{"compound": "orthorhombic zinc metasilicate (ZnSiO3)", "space_group": "Amm2", "method": "r²SCAN", "lowest optical phonon frequency at Γ (imaginary shown as negative) [1/cm]": 77.30}
{"compound": "Ta2Pb", "space_group": "I4/mmm", "system": "-1.2% biaxial strain in the (110) plane", "method": "MACE-MPA-0 (machine-learned potential)", "lowest optical phonon frequency at Γ (imaginary shown as negative) [1/cm]": 104.5}
{"compound": "HP1-silicon disulfide", "system": "at 4 GPa", "method": "LDA", "lowest optical phonon frequency at Γ (imaginary shown as negative) [1/cm]": 91.86}
{"compound": "hcp nickel", "space_group": "P63/mmc", "method": "LDA", "lowest optical phonon frequency at Γ (imaginary shown as negative) [1/cm]": 162.3}